Calculated properties

Task: estimate the r2SCAN result for Nd$_{3}$Si$_{6}$N$_{11}$ (P-42$_{1}$m).
Answer: volume of the unit cell (Z = 2) 502.0 Å³

Q: What does r2SCAN give for Nb$_{6}$MoW$_{5}$ (Imm2)?
A: The volume of the unit cell is 401.4 Å³, the number of atoms in the cell is 24 and the volume per atom is 16.72 Å³.

Task: estimate the LDA result for Sc$_{4}$Zr$_{2}$Bi$_{2}$ON (I4/mmm).
Answer: volume of the unit cell 345.1 Å³, number of atoms in the cell 20 and volume per atom 17.26 Å³

Task: estimate the LDA result for BaSrScTaO6 (F-43m).
Answer: volume of the unit cell 523.5 Å³ and number of formula units Z 4